With r2SCAN, we obtain for Y3Pt12Zn [P4/mmm, no. 123] a permittivity at 633 nm (ε1) of 14 and a permittivity at 633 nm (ε2) of 22.
Calculations on Ni2Rh5Pt [I4/mmm] with r2SCAN yield a permittivity at 633 nm (ε1) of -29 and a permittivity at 633 nm (ε2) of 30.
With r2SCAN, we obtain for Ba2Au4In2Ga [I4/mmm, no. 139] a permittivity at 633 nm (ε1) of -8.2 and a permittivity at 633 nm (ε2) of 11.
Calculations on YFe4Zn [F-43m, no. 216] with r2SCAN yield a permittivity at 633 nm (ε1) of -3.8 and a permittivity at 633 nm (ε2) of 18.
With r2SCAN, we obtain for Y2NiGe [P2_1/m, no. 11] a permittivity at 633 nm (ε1) of 2.4 and a permittivity at 633 nm (ε2) of 18.
Calculations on Hf2TiAlN [P4/mmm] with r2SCAN yield a permittivity at 633 nm (ε1) of 9.7 and a permittivity at 633 nm (ε2) of 17.
Calculations on La3Ag4Zn4 [Immm] with r2SCAN yield a permittivity at 633 nm (ε1) of -9.9 and a permittivity at 633 nm (ε2) of 12.
With r2SCAN, we obtain for MgPtAl2 [Cmcm, no. 63] a permittivity at 633 nm (ε1) of -9.2 and a permittivity at 633 nm (ε2) of 10.